First-principles data

HSE06 predicts that FeP2O7 (C2/m) has a size of the largest magnetic moment inside any iron atomic sphere of 4.03 μ_B and a size of the largest magnetic moment inside any oxygen atomic sphere of 0.57 μ_B. HSE06 gives Ca3AtO6 (R-3) a size of the largest magnetic moment inside any oxygen atomic sphere of 0.14 μ_B. HSE06 predicts that CsSnVBr6 (P312) has a size of the largest magnetic moment inside any vanadium atomic sphere of 2.44 μ_B and a size of the largest magnetic moment inside any tin atomic sphere of 0.19 μ_B. HSE06 gives C5H8CuO5 (P2_1/c) a size of the largest magnetic moment inside any copper atomic sphere of 0.77 μ_B. HSE06 predicts that HgNi2TeO6 (R3) has a size of the largest magnetic moment inside any nickel atomic sphere of 1.72 μ_B. HSE06 predicts that KIrCl6 (C2/c) has a size of the largest magnetic moment inside any iridium atomic sphere of 0.99 μ_B and a size of the largest magnetic moment inside any chlorine atomic sphere of 0.13 μ_B. HSE06 predicts that Li3Pt3O8 (R-3m) has a size of the largest magnetic moment inside any platinum atomic sphere of 0.13 μ_B. HSE06 gives SrPb2CrCl8 (P2/m) a size of the largest magnetic moment inside any chromium atomic sphere of 3.49 μ_B. HSE06 predicts that K2CrI4 (I4/mmm) has a size of the largest magnetic moment inside any chromium atomic sphere of 3.80 μ_B. HSE06 predicts that UPu2F8 (C2/m) has a size of the largest magnetic moment inside any plutonium atomic sphere of 4.76 μ_B and a size of the largest magnetic moment inside any uranium atomic sphere of 2.47 μ_B. HSE06 gives K2LiMoCl6 (R-3m) a size of the largest magnetic moment inside any molybdenum atomic sphere of 2.08 μ_B. HSE06 predicts that MnRhVO6 (P-31c) has a size of the largest magnetic moment inside any manganese atomic sphere of 2.61 μ_B.